Calculated properties

crystal  space group  case  method  remark  result  experiment
SrCaBN2Cl  Pnma  -  an estimate of Ce³⁺'s light (r2SCAN+U ΔSCF and a learned potential's force constants, scaled to measurement)  -  estimated energy of Ce³⁺'s 5d-4f emission 2.33 eV  -
Sc₃RuGa₂Zn₃  P-62m  -  HSE06  -  computed band gap 0.0 eV  -
NaCdZn₂F₇  Imma  -  r2SCAN  -  energy above hull 13 meV/atom; cohesive energy 3.66 eV/atom; density 4.86 g/cm³  -
Ba₄Sn₉Bi₃  P6₃/mmc  -  r2SCAN+rVV10, from the optical spectrum  -  plasma energy of the free electrons 3.43 eV  -
ordered Hf₀.₅Zr₀.₅O₂  Pc  W–Y complex (WHf–YHf), modeled as an ordered alloy  PBE0  -  transition level above valence band (+1/0) 3.63 eV; transition level above valence band (0/-1) 4.05 eV; transition level above valence band (-1/-2) 5.23 eV  -
Ca3Sc2TaN6  C2/m  -  r2SCAN  -  formation energy -1.6 eV per atom  -
Cs₂CdCr₄O₁₄·2H₂O  P-1  -  r2SCAN  -  mean Bader charge (Cs) 0.93 e; mean Bader charge (Cd) 1.47 e; mean Bader charge (Cr) 2.19 e; mean Bader charge (O) -0.91 e; mean Bader charge (H) 0.64 e  -
(Al₂O₃)₀.₁₈₃(SiO₂)₀.₁₈₉(TeO₂)₀.₆₂₇ glass  -  -  r2SCAN+rVV10  a learned potential made the glass  density 4.335 g/cm³; Young's modulus 54.632 GPa; mean coordination of the cations 3.990; mean bond length 1.830 Å; formation energy -1.967 eV/atom  -
Ba4La3F17  P1  interstitial La, in the growth that favours it most  r2SCAN with HSE06 band edges  -  formation energy with Fermi level at valence band top (charge +3) -14.17 eV; formation energy with Fermi level at valence band top (charge +2) -8.16 eV  -
Sm₃RuO₇  Amm2  -  r2SCAN  -  vibrational free energy (50 K) 59 meV/atom; vibrational free energy (100 K) 57 meV/atom; vibrational free energy (200 K) 46 meV/atom; vibrational free energy (298 K) 27 meV/atom; vibrational free energy (600 K) -68 meV/atom; vibrational free energy (1000 K) -251 meV/atom  -
C3H9N9O2  P21  -  HSE06  -  computed band gap 4.5 eV  -
Tutton's salt Rb₂Ni(SO₄)₂·6H₂O  -  -  HSE06  -  sizes of the largest moments within atomic spheres (Ni) 1.74 μB  -
In₃Te₄  R-3m  +1.6% uniaxial deformation along [1-100]  r2SCAN+D3(BJ)  -  lattice constant a 4.317 Å; lattice constant c 41.04 Å; density 6.497 g/cm³; mean distance to the nearest neighbour 2.933 Å; shortest distance from Te to its first shell of neighbours 2.867 Å; longest distance from Te to its first shell of neighbours 3.267 Å  unstrained In3Te4 (hR7, R-3m): a = 4.27, c = 40.9 Å
YAg(111) deposited on Ag(111)  -  -  r2SCAN+rVV10  -  work of separation 2.13 J/m²; shortest distance across 2.77 Å; contact potential -1.03 eV  -
La₂SnO₂S₃  Pnma  electrons in the conduction band  r2SCAN with spin–orbit coupling  -  Seebeck coefficient at 900 K (doping 1e+18 per cm³) -611 μV/K; Seebeck coefficient at 900 K (doping 1e+19 per cm³) -414 μV/K; Seebeck coefficient at 900 K (doping 1e+20 per cm³) -234 μV/K; Seebeck coefficient at 900 K (doping 1e+21 per cm³) -124 μV/K  -
CuAu₂Al₂  P-3m1  -  LDA  -  shear modulus 32 GPa; Young's modulus 87 GPa  -
NbAs₂(10-1) deposited on CaB₂O₄(101)  -  -  r2SCAN+rVV10  this method failed a lab check: work of separation  work of separation 0.28 J/m²  -
ScCu₄Al  F-43m  neutral Sc-on-Cu antisite (ScCu), calculated in a cell of 24 atoms  PBEsol  -  density of states within about 0.4 eV of the Fermi level 0.408 states/eV per atom  -
B₂CS  I-42d  -  r2SCAN  -  volume 9 Å³ per atom  -
K₃LaU₂S₆  C2/m  -  r2SCAN+rVV10  -  site moments (La) 0.06 μB; site moments (U) 2.56 μB  -
Mg₃Zn₄Al₂  C2/m  -  r2SCAN  -  nearest neighbours (Zn–Zn) 2.53 Å; nearest neighbours (Zn–Al) 2.55 Å; nearest neighbours (Mg–Zn) 2.81 Å  -
cesium silver bismuth bromide (Cs₂AgBiBr₆)  Fm-3m  -  r2SCAN and r2SCAN+rVV10  has imaginary modes  highest polar longitudinal frequency 183 cm-1  -
La₄NiIr₂  C2/m  -  r2SCAN  -  unscreened plasma energy of free electrons 3.24 eV; least unscreened plasma energy over polarisations 2.97 eV; lowest plasmon 10.93 eV; plasmonic quality −ε1/ε2 at 633 nm 0.02; sunlight absorbed by an opaque piece 47 %; daylight through a 10 nm film 33 %  -
normal spinel magnesium aluminate  -  electrons in the conduction band  r2SCAN with spin–orbit coupling  -  Seebeck coefficient at 600 K (doping 1e+18 per cm³) -464 μV/K; Seebeck coefficient at 600 K (doping 1e+19 per cm³) -269 μV/K; Seebeck coefficient at 600 K (doping 1e+20 per cm³) -104 μV/K  -